Crystal	Space group	Functional	Remark	Top optical phonon [cm-1]
Au2 Y1 Zn3	P6/mmm	SevenNet-l3i5 (machine-learned potential)	without LO-TO splitting	205